DFT results

crystal; symmetry; system; theory; r2SCAN-calculated critical temperature for superconductivity at a hole doping level of 0.1 per atom [K]; superconducting critical temperature Tc at a hole doping of 0.1 per atom (anisotropic theory, r2SCAN) [K]; r2SCAN λep at a hole doping of 0.1 h⁺/atom; ω_log (r2SCAN, 0.1 holes/atom) [meV]
BeGeP2; P-4m2; carriers: holes, per-atom: 0.1; r²SCAN; 1.7; 1.7; 0.42; 31.0